Simulation summary

r2SCAN+rVV10 gives C12H7LaN2O7 in Cc a hole effective mass along b of 5.5 m_e and an effective hole mass along a direction tilted 3° from the c axis of 14 m_e.